Q: What does r²SCAN+rVV10 give for chalcopyrite CuFeS₂ (remark: in its own antiferromagnetic order)?
A: The net magnetization is 0.00 μ_B/atom.

Task: estimate the r²SCAN result for Zr₄NiCu (Cmmm).
Answer: Bader partial charge averaged over Ni sites -1.42 e and Bader partial charge averaged over Cu sites -1.22 e